SCAN+rVV10 gives ScPdNi4 (F-43m) a unit cell volume (Z = 4) of 296.8 Å³. r²SCAN+rVV10 predicts that Mg3NiSb (P2) has a conventional cell volume of 1539 Å³ and a number of formula units Z of 14. r²SCAN predicts that FeV2S4 (C2/m) (remark: doubtful) has a cell volume V (Z = 2) of 218.3 Å³ and a volume per atom of 15.59 Å³. LDA gives α-MoSi2 (I4/mmm) a unit cell volume (6 atoms) of 78.82 Å³ and a volume per atom of 13.14 Å³.